Simulation summary

orthorhombic In₂TeCl in Pmmn, No. 59 by r2SCAN+rVV10 => In 5s projected DOS at the Fermi level (states/eV per In atom) 0.19, In 5p projected DOS at the Fermi level (states/eV per In atom) 0.093, Te 5s projected DOS at the Fermi level (states/eV per Te atom) 0.022, Te 5p projected DOS at the Fermi level (states/eV per Te atom) 0.22, Cl 3p projected DOS at the Fermi level (states/eV per Cl atom) 0.092
trigonal Mg₃RuZn₈ in P3m1, No. 156 by r2SCAN => Ru 4d projected DOS at the Fermi level (states/eV per Ru atom) 0.57, Zn 3d projected DOS at the Fermi level (states/eV per Zn atom) 0.004
cubic Y₄GaSe₃ in Pm3̄m, No. 221 by r2SCAN => Y 4d projected DOS at the Fermi level (states/eV per Y atom) 0.41, Ga 4s projected DOS at the Fermi level (states/eV per Ga atom) 0.004, Ga 4p projected DOS at the Fermi level (states/eV per Ga atom) 0.31, Se 4p projected DOS at the Fermi level (states/eV per Se atom) 0.041
orthorhombic Pd₂AuGa in Fmmm, No. 69 by r2SCAN => Pd 4d projected DOS at the Fermi level (states/eV per Pd atom) 0.089, Au 5d projected DOS at the Fermi level (states/eV per Au atom) 0.044, Ga 4s projected DOS at the Fermi level (states/eV per Ga atom) 0.088, Ga 4p projected DOS at the Fermi level (states/eV per Ga atom) 0.15
Hf2AlBi3 in P-4m2 by r2SCAN => Hf 5d projected DOS at the Fermi level (states/eV per Hf atom) 0.60, Al 3p projected DOS at the Fermi level (states/eV per Al atom) 0.27, Bi 6s projected DOS at the Fermi level (states/eV per Bi atom) 0.020, Bi 6p projected DOS at the Fermi level (states/eV per Bi atom) 0.22
orthorhombic ZrPtZn₂ in Cmcm, No. 63 by r2SCAN => Zr 4d projected DOS at the Fermi level (states/eV per Zr atom) 1.35, Pt 5d projected DOS at the Fermi level (states/eV per Pt atom) 0.23, Zn 3d projected DOS at the Fermi level (states/eV per Zn atom) 0.016
monoclinic ScNb in P2₁/m, No. 11 by r2SCAN => Sc 3d projected DOS at the Fermi level (states/eV per Sc atom) 0.41, Nb 4d projected DOS at the Fermi level (states/eV per Nb atom) 0.59
orthorhombic Ca₃Au₂Bi₃ in Cmcm, No. 63 by r2SCAN+rVV10 => Ca 3d projected DOS at the Fermi level (states/eV per Ca atom) 0.20, Au 5d projected DOS at the Fermi level (states/eV per Au atom) 0.088, Bi 6s projected DOS at the Fermi level (states/eV per Bi atom) 0.025, Bi 6p projected DOS at the Fermi level (states/eV per Bi atom) 0.49